| Crystal | Symmetry | Theory | Largest local spin moment inside an integration sphere [Bohr magnetons] |
|---|---|---|---|
| monoclinic K4PuF10 | C2/m, no. 12 | r²SCAN+U | 2.78 |
| tetragonal Ti2VPd | P4_2/mmc, no. 131 | r2SCAN | 1.34 |
| triclinic AgNi(SO4)2 | P-1, no. 2 | r²SCAN+U | 1.72 |
| tetragonal MnFeSn4 | I422, no. 97 | r2SCAN | 3.41 |
| orthorhombic La2FeIr2 | Immm, no. 71 | r2SCAN | 3.08 |
| monoclinic Zr2Fe | C2/m, no. 12 | r2SCAN | 1.76 |
| tetragonal K2TcBrCl5 | I4mm, no. 107 | r²SCAN+rVV10 | 2.06 |
| MoMnCo6 | Pmm2 | r2SCAN | 3.32 |